{"formula": "IrPd4Y5", "sg": "P4/mmm, tetragonal", "xc": "DFT-r2SCAN", "worst-axis resistivity scaling figure of merit ρ0 × λ [×10⁻¹⁶ Ω m²]": 13.9}
{"formula": "As(0001) [R-3m]/CuAlS2(101) [I-42d] Schottky contact", "xc": "r²SCAN+rVV10 with HSE06 band edges", "remark": "this method failed a lab check: a barrier's change between two metals on one substrate", "n-type Schottky barrier [eV]": 1.61, "p-type Schottky barrier [eV]": 1.52}
{"formula": "orthorhombic palladium disulfide", "case": "Pd 3d core level, reference: palladium, in space group 225", "xc": "DFT-r2SCAN", "initial-state CLS [eV]": 1.25}
{"formula": "RhTe3Y4", "sg": "P2/c, monoclinic", "xc": "r²SCAN+rVV10", "plasma frequency [eV]": 1.71, "√⟨v_F²⟩ [×10⁵ m/s]": 2.38, "ρ0λ product [×10⁻¹⁶ Ω m²]": 42.0, "lowest Drude plasma frequency [eV]": 1.47, "largest intraband plasma frequency [eV]": 1.93, "best-axis ρλ [×10⁻¹⁶ Ω m²]": 33.2}
{"formula": "SnSi7N10", "sg": "Pc", "xc": "DFT-r2SCAN", "computed direct band gap with SOC [eV]": 3.41}
{"formula": "BaHgSn", "sg": "P63/mmc", "case": "electrons", "xc": "HSE06+SOC", "Seebeck coefficient (1e+18 cm⁻³ doping, 900 K) [μV/K]": -33, "Seebeck coefficient (1e+19 cm⁻³ doping, 900 K) [μV/K]": -36, "Seebeck coefficient (1e+20 cm⁻³ doping, 900 K) [μV/K]": -61, "Seebeck coefficient (1e+21 cm⁻³ doping, 900 K) [μV/K]": -104}
{"formula": "Na3VO4·3H2O", "sg": "R3, rhombohedral", "case": "self-trapped electron", "xc": "DFT-r2SCAN", "E_trap [eV]": 1.13, "level depth from the CBM (E_CBM − E) [eV]": 2.42, "structural distortion energy ΔE_dist [eV]": 1.29}
{"formula": "AsBiSSe2", "sg": "R3m, rhombohedral", "case": "(0001) face", "xc": "r²SCAN+rVV10", "surface energy σ [J/m^2]": 0.2}
{"formula": "zinc blende gallium phosphide", "xc": "DFT-r2SCAN", "orientation-averaged linear expansion coefficient α(300 K) [ppm/°C]": 5.2, "mean αL (300–1000 K) [ppm/°C]": 6.1, "mean linear CTE at 300 K (full QHA) [ppm/°C]": 5.3, "mode-averaged Grüneisen parameter ⟨γ⟩ at T = 300 K": 0.76, "isochoric temperature derivative of pressure at 300 K [MPa/K]": 1.4, "ZPE-induced relative change in equilibrium volume [% of volume]": 0.46, "experiment": "linear thermal expansion coefficient 5.3 10⁻⁶/K (zincblende, single crystal, 300 K, n-type, 1-8e16 cm-3), Grüneisen parameter 0.76 (high-temperature value, thermal expansion)"}
{"formula": "Hf3Zr3MnTe2", "sg": "P-62m", "xc": "DFT-r2SCAN", "B0 [GPa]": 115}
{"formula": "Ba4ZrO6", "sg": "R-3c", "case": "at 300 K", "xc": "DFT-r2SCAN", "a-axis lattice thermal conductivity [W/m-K]": 1.8, "b-axis lattice thermal conductivity [W/m-K]": 1.8, "κL along c [W/m-K]": 2.7}
{"formula": "PdSe2Te2", "sg": "C2/m, monoclinic", "xc": "r²SCAN+rVV10", "interlayer d-spacing of the bulk [angstrom]": 6.54, "shortest interatomic distance between layers [angstrom]": 3.75}
{"formula": "EuGa2", "sg": "P6/mmm", "xc": "DFT-r2SCAN", "E_f [eV/atom]": -0.6}
{"formula": "Li2STe3Tl2", "sg": "C2, monoclinic", "xc": "DFT-PBEsol", "lowest q = 0 optical phonon frequency ν_opt (minus sign if imaginary) [cm-1]": 35.62}
{"formula": "Tl2MnF5·H2O", "sg": "Cmcm", "xc": "r²SCAN+U+rVV10", "mean force-constant self-term for Tl [N/m]": 39, "mean force-constant self-term for Mn [N/m]": 404, "mean force-constant self-term for O [N/m]": 542, "mean force-constant self-term for H [N/m]": 265, "mean force-constant self-term for F [N/m]": 97}
{"formula": "Be2SSe", "sg": "P-4m2, tetragonal", "case": "ε_[110] = +0.8%, uniaxial", "xc": "r²SCAN0", "computed direct band gap [eV]": 4.580}
{"formula": "KHg2-type Al2Sr", "case": "(011) face, terminated by Sr over Al", "xc": "DFT-r2SCAN", "electron work function [eV]": 2.7}
{"formula": "Fe3H3O11P2", "sg": "Pbcn, orthorhombic", "xc": "r²SCAN+U", "energy above the hull (EAH) [meV per atom]": 28, "volumetric mass density [g/cm3]": 3.62, "experiment": "density 3.35 g/cm³ (kryzhanovskite, calculated from X-ray cell)"}
{"formula": "B6O(01-12) [R-3m]/Ga2O3(01-12) [R-3c]", "xc": "r²SCAN+rVV10", "ideal work of separation [J/m^2]": 3.30, "shortest interatomic distance across the interface [angstrom]": 1.45, "dipole potential step across the interface [eV]": 2.13}
{"formula": "calcium stannate", "sg": "P2_1/c, monoclinic", "xc": "DFT-r2SCAN", "stiffness coefficient c46 [GPa]": -30.4}
{"formula": "parakeldyshite (Na2O7Si2Zr)", "sg": "P-1, triclinic", "case": "temp. 300 K", "xc": "DFT-r2SCAN", "lattice contribution to the thermal conductivity along a within one grain of size 100 nm [W/m-K]": 1.9, "intragrain lattice thermal conductivity along b for a grain size of 100 nm [W/m-K]": 1.7, "lattice thermal conductivity along the c axis within a single 100 nm grain [W/m-K]": 1.7}
{"formula": "RuO2(110) [P4_2/mnm]/BN(0001) [P6_3/mmc]", "xc": "r²SCAN+rVV10", "shortest interatomic distance across the interface [angstrom]": 1.65, "dipole potential step across the interface [eV]": -0.21}
{"formula": "C17H19IrOS", "sg": "P-1, triclinic", "xc": "r²SCAN+rVV10", "electric field gradient (EFG) Vzz at oxygen nuclei [×10²¹ V/m²]": -14.7, "O quadrupolar coupling constant CQ (absolute value) [MHz]": 9.08, "position of the highest-frequency peak in the oxygen NQR spectrum [MHz]": 2.71, "electric field gradient (EFG) Vzz at sulfur nuclei [×10²¹ V/m²]": -11.6, "asymmetry parameter of the electric field gradient at S": 0.99}
{"formula": "Cu3Se2", "sg": "R32, rhombohedral", "xc": "DFT-HSE06", "DOS within ~0.4 eV of EF [states/eV per atom]": 0.453, "highest Gamma-point phonon wavenumber of the calculated cell [cm-1]": 205.2}
{"formula": "Be2NiMnAl2O8", "sg": "P21/m", "xc": "r²SCAN+U", "E_f [eV/atom]": -2.7}
{"formula": "AgRb2S4Sb", "sg": "P2_1/c, monoclinic", "xc": "r²SCAN+rVV10 shifted to the HSE06 gap", "static refractive index n(0)": 2.17, "electronic part of the relative permittivity (εel)": 4.70, "real part of the complex refractive index at 589 nm": 2.31, "birefringence in the long-wavelength limit": 0.086, "birefringence Δn at 589 nm": 0.124, "energy at which direct absorption first reaches 1 per micrometre [eV]": 2.70}
{"formula": "IrMgRh2YZn", "sg": "Cm, monoclinic", "xc": "DFT-r2SCAN", "computed VBM–CBM gap [eV]": 0.0}
{"formula": "CaCl6Pa", "sg": "C2/m, monoclinic", "xc": "r²SCAN+rVV10 shifted to the HSE06 gap", "energy at which direct absorption first reaches 1 per micrometre [eV]": 4.55, "computed E_onset − Eg [eV]": 1.28, "energy at which direct absorption first reaches 10 per micrometre [eV]": 6.43, "α_dir(589 nm) [per μm]": 0.00, "theoretical maximum power conversion efficiency of a 0.5 μm thick solar cell from direct absorption [%]": 0.3}
{"formula": "Ag2CdF8Hg", "sg": "F222, orthorhombic", "xc": "r²SCAN shifted to the HSE06 gap", "a-axis refractive index at 589 nm": 1.92, "refractive index n along [010] at λ = 589 nm": 1.67, "index of refraction for c-polarized light (589 nm)": 1.83}
{"formula": "LiFe2Rh3O8", "sg": "R3m", "xc": "r²SCAN+U", "E_f [eV/atom]": -1.4}
{"formula": "As2Na3Tl", "sg": "Ibam, orthorhombic", "xc": "r²SCAN+rVV10 shifted to the HSE06 gap", "a-axis refractive index at 589 nm": 4.03, "refractive index n along [010] at λ = 589 nm": 4.36, "index of refraction for c-polarized light (589 nm)": 3.18}
{"formula": "HgSe3Zn2", "sg": "Cc, monoclinic", "xc": "r²SCAN and r²SCAN+rVV10", "remark": "signs depend on the cell's orientation", "r33^ion [pm/V]": -3.54, "r21^ion [pm/V]": -2.06, "r62^ion [pm/V]": -1.28, "r23^ion [pm/V]": 2.06, "r11^ion [pm/V]": 0.82, "r51^ion [pm/V]": 1.24}